{"compound": "Ba2Fe(BO3)2", "space_group": "P-1, triclinic", "system": "at 600 K", "method": "r2SCAN+U", "frequency below which heat is carried (50%) [cm-1]": 54, "frequency below which heat is carried (90%) [cm-1]": 299}
{"compound": "Cs3V2Br9", "space_group": "P63/mmc, hexagonal", "system": "at 300 K", "method": "r2SCAN+U+rVV10", "frequency below which heat is carried (50%) [cm-1]": 22, "frequency below which heat is carried (90%) [cm-1]": 56}
{"compound": "Ag2Ga2Te3S", "space_group": "C2, monoclinic", "system": "at 300 K", "method": "r2SCAN+rVV10", "frequency below which heat is carried (50%) [cm-1]": 26, "frequency below which heat is carried (90%) [cm-1]": 83}
{"compound": "UTiNb2O10", "space_group": "Fddd, orthorhombic", "system": "at 300 K", "method": "r2SCAN", "frequency below which heat is carried (50%) [cm-1]": 62, "frequency below which heat is carried (90%) [cm-1]": 336}